DFT results

Ag2AlBiS4 (Pmn21) by DFT (r2SCAN) (remark: signs depend on the cell's orientation) -> clamped-ion electro-optic coefficient r51 1.67 pm/V, clamped-ion electro-optic coefficient r13 1.44 pm/V, clamped-ion electro-optic coefficient r42 1.10 pm/V, clamped-ion electro-optic coefficient r23 1.26 pm/V, clamped-ion electro-optic coefficient r33 -2.24 pm/V
ZrOS (P213) by DFT (r2SCAN) (remark: signs depend on the cell's orientation) -> clamped-ion electro-optic coefficient r41 -1.90 pm/V
BaN10Si7 (Pc) by DFT (r2SCAN) (remark: signs depend on the cell's orientation) -> clamped-ion electro-optic coefficient r62 -0.16 pm/V, clamped-ion electro-optic coefficient r23 -0.06 pm/V, clamped-ion electro-optic coefficient r13 0.22 pm/V, clamped-ion electro-optic coefficient r33 -0.02 pm/V, clamped-ion electro-optic coefficient r53 0.19 pm/V, clamped-ion electro-optic coefficient r51 0.22 pm/V
AgSSeY (P21) by DFT (r2SCAN) (remark: signs depend on the cell's orientation) -> clamped-ion electro-optic coefficient r22 0.80 pm/V, clamped-ion electro-optic coefficient r61 -0.56 pm/V, clamped-ion electro-optic coefficient r43 0.23 pm/V, clamped-ion electro-optic coefficient r52 -0.16 pm/V, clamped-ion electro-optic coefficient r63 -0.16 pm/V, clamped-ion electro-optic coefficient r32 0.23 pm/V
Ba2InS5Y (Cmc21) by r2SCAN and r2SCAN+rVV10 (remark: signs depend on the cell's orientation) -> clamped-ion electro-optic coefficient r13 1.23 pm/V, clamped-ion electro-optic coefficient r51 1.29 pm/V, clamped-ion electro-optic coefficient r23 -0.18 pm/V, clamped-ion electro-optic coefficient r42 -0.18 pm/V, clamped-ion electro-optic coefficient r33 -0.33 pm/V
LaGeBO5 (P31) by DFT (r2SCAN) (remark: signs depend on the cell's orientation) -> clamped-ion electro-optic coefficient r33 0.29 pm/V, clamped-ion electro-optic coefficient r11 -0.32 pm/V, clamped-ion electro-optic coefficient r22 -0.17 pm/V, clamped-ion electro-optic coefficient r51 -0.18 pm/V, clamped-ion electro-optic coefficient r41 0.00 pm/V, clamped-ion electro-optic coefficient r13 -0.19 pm/V
ditellurium pentoxide (Te2O5) (P21) by DFT (r2SCAN) (remark: signs depend on the cell's orientation) -> clamped-ion electro-optic coefficient r22 2.45 pm/V, clamped-ion electro-optic coefficient r43 2.29 pm/V, clamped-ion electro-optic coefficient r32 1.96 pm/V, clamped-ion electro-optic coefficient r41 -2.16 pm/V, clamped-ion electro-optic coefficient r63 -2.25 pm/V, clamped-ion electro-optic coefficient r52 -2.04 pm/V
GaInMgSe4 (I-4) by r2SCAN and r2SCAN+rVV10 (remark: signs depend on the cell's orientation) -> clamped-ion electro-optic coefficient r63 -3.09 pm/V, clamped-ion electro-optic coefficient r41 -2.98 pm/V, clamped-ion electro-optic coefficient r13 0.93 pm/V, clamped-ion electro-optic coefficient r51 0.89 pm/V
alpha-cristobalite silica (P41212) by DFT (r2SCAN) (remark: signs depend on the cell's orientation) -> clamped-ion electro-optic coefficient r41 0.00 pm/V
Zr3TiO8 (I-42m) by DFT (r2SCAN) (remark: signs depend on the cell's orientation) -> clamped-ion electro-optic coefficient r41 0.05 pm/V, clamped-ion electro-optic coefficient r63 0.05 pm/V
half-Heusler HfIrSb by DFT (r2SCAN) (remark: signs depend on the cell's orientation) -> clamped-ion electro-optic coefficient r41 2.82 pm/V
Ca5F22Zr3 (P21212) by DFT (r2SCAN) (remark: signs depend on the cell's orientation) -> clamped-ion electro-optic coefficient r52 -0.01 pm/V, clamped-ion electro-optic coefficient r63 -0.01 pm/V, clamped-ion electro-optic coefficient r41 -0.01 pm/V
HfS6Zr (Pm) by r2SCAN and r2SCAN+rVV10 (remark: signs depend on the cell's orientation) -> clamped-ion electro-optic coefficient r33 1.21 pm/V, clamped-ion electro-optic coefficient r42 -0.05 pm/V, clamped-ion electro-optic coefficient r13 -0.05 pm/V, clamped-ion electro-optic coefficient r31 -0.09 pm/V, clamped-ion electro-optic coefficient r53 -0.07 pm/V, clamped-ion electro-optic coefficient r11 0.03 pm/V
CuH10C10P2O2I (C2) by r2SCAN and r2SCAN+rVV10 (remark: signs depend on the cell's orientation) -> clamped-ion electro-optic coefficient r32 0.89 pm/V, clamped-ion electro-optic coefficient r61 1.18 pm/V, clamped-ion electro-optic coefficient r12 1.10 pm/V, clamped-ion electro-optic coefficient r22 0.23 pm/V, clamped-ion electro-optic coefficient r41 -0.38 pm/V, clamped-ion electro-optic coefficient r63 -0.35 pm/V
As2InO8Y (I-4m2) by DFT (r2SCAN) (remark: signs depend on the cell's orientation) -> clamped-ion electro-optic coefficient r13 0.08 pm/V, clamped-ion electro-optic coefficient r51 0.07 pm/V
AlInSe4Zn (I-4) by r2SCAN and r2SCAN+rVV10 (remark: signs depend on the cell's orientation) -> clamped-ion electro-optic coefficient r63 -2.69 pm/V, clamped-ion electro-optic coefficient r41 -2.72 pm/V, clamped-ion electro-optic coefficient r51 0.46 pm/V, clamped-ion electro-optic coefficient r13 0.46 pm/V
Zn8TeSe7 (F-43m) by DFT (r2SCAN) (remark: signs depend on the cell's orientation) -> clamped-ion electro-optic coefficient r41 2.40 pm/V
silver bismuth tungstate (AgBiW2O8) (I-4) by DFT (r2SCAN) (remark: signs depend on the cell's orientation) -> clamped-ion electro-optic coefficient r51 0.71 pm/V, clamped-ion electro-optic coefficient r41 -0.35 pm/V, clamped-ion electro-optic coefficient r13 0.66 pm/V, clamped-ion electro-optic coefficient r63 -0.33 pm/V
As2Ca2Mg (Cmc21) by r2SCAN and r2SCAN+rVV10 (remark: signs depend on the cell's orientation) -> clamped-ion electro-optic coefficient r23 0.69 pm/V, clamped-ion electro-optic coefficient r42 0.70 pm/V, clamped-ion electro-optic coefficient r13 -0.32 pm/V, clamped-ion electro-optic coefficient r51 -0.33 pm/V, clamped-ion electro-optic coefficient r33 0.35 pm/V
AgAlS4Si (I-4) by DFT (r2SCAN) (remark: signs depend on the cell's orientation) -> clamped-ion electro-optic coefficient r41 1.28 pm/V, clamped-ion electro-optic coefficient r63 1.27 pm/V, clamped-ion electro-optic coefficient r13 -0.75 pm/V, clamped-ion electro-optic coefficient r51 -0.76 pm/V
ZnBe3Te4 (P-43m) by DFT (r2SCAN) (remark: signs depend on the cell's orientation) -> clamped-ion electro-optic coefficient r41 -1.25 pm/V
CuLa3S7Si (P63) by DFT (r2SCAN) (remark: signs depend on the cell's orientation) -> clamped-ion electro-optic coefficient r33 -0.03 pm/V, clamped-ion electro-optic coefficient r51 0.18 pm/V, clamped-ion electro-optic coefficient r13 0.17 pm/V, clamped-ion electro-optic coefficient r41 0.00 pm/V
AsGe2P3Zn2 (C2) by DFT (r2SCAN) (remark: signs depend on the cell's orientation) -> clamped-ion electro-optic coefficient r12 -2.61 pm/V, clamped-ion electro-optic coefficient r61 -2.67 pm/V, clamped-ion electro-optic coefficient r32 2.44 pm/V, clamped-ion electro-optic coefficient r43 2.45 pm/V, clamped-ion electro-optic coefficient r41 2.13 pm/V, clamped-ion electro-optic coefficient r52 2.06 pm/V
RBBF (RbBe2(BO3)F2) (R32) by DFT (r2SCAN) (remark: signs depend on the cell's orientation) -> clamped-ion electro-optic coefficient r11 -0.42 pm/V, clamped-ion electro-optic coefficient r41 0.00 pm/V
Ga2O5Ti (P21) by DFT (r2SCAN) (remark: signs depend on the cell's orientation) -> clamped-ion electro-optic coefficient r22 -0.14 pm/V, clamped-ion electro-optic coefficient r43 -0.27 pm/V, clamped-ion electro-optic coefficient r52 0.04 pm/V, clamped-ion electro-optic coefficient r61 -0.25 pm/V, clamped-ion electro-optic coefficient r41 0.04 pm/V, clamped-ion electro-optic coefficient r12 -0.25 pm/V
Ag2F8Sr (I422) by DFT (r2SCAN) (remark: signs depend on the cell's orientation) -> clamped-ion electro-optic coefficient r41 0.00 pm/V
CaMg2BiP (P3m1) by r2SCAN and r2SCAN+rVV10 (remark: signs depend on the cell's orientation) -> clamped-ion electro-optic coefficient r33 1.93 pm/V, clamped-ion electro-optic coefficient r51 0.90 pm/V, clamped-ion electro-optic coefficient r22 -0.84 pm/V, clamped-ion electro-optic coefficient r13 0.92 pm/V
O6ScSnTa (P42nm) by DFT (r2SCAN) (remark: signs depend on the cell's orientation) -> clamped-ion electro-optic coefficient r33 0.34 pm/V, clamped-ion electro-optic coefficient r13 0.27 pm/V, clamped-ion electro-optic coefficient r51 0.24 pm/V
AlBaN7O2Si5 (P1) by DFT (r2SCAN) (remark: signs depend on the cell's orientation) -> clamped-ion electro-optic coefficient r22 0.46 pm/V, clamped-ion electro-optic coefficient r33 -0.28 pm/V, clamped-ion electro-optic coefficient r12 -0.45 pm/V, clamped-ion electro-optic coefficient r11 -0.29 pm/V, clamped-ion electro-optic coefficient r13 0.41 pm/V, clamped-ion electro-optic coefficient r61 -0.45 pm/V
Sr2C3 (Fdd2) by DFT (r2SCAN) (remark: signs depend on the cell's orientation) -> clamped-ion electro-optic coefficient r33 3.13 pm/V, clamped-ion electro-optic coefficient r42 2.84 pm/V, clamped-ion electro-optic coefficient r23 2.33 pm/V, clamped-ion electro-optic coefficient r13 0.45 pm/V, clamped-ion electro-optic coefficient r51 0.68 pm/V
quartz-type boron arsenate (P3121) by DFT (r2SCAN) (remark: signs depend on the cell's orientation) -> clamped-ion electro-optic coefficient r11 -0.84 pm/V, clamped-ion electro-optic coefficient r41 0.00 pm/V
half-Heusler RhSbTi by DFT (r2SCAN) (remark: signs depend on the cell's orientation) -> clamped-ion electro-optic coefficient r41 -0.18 pm/V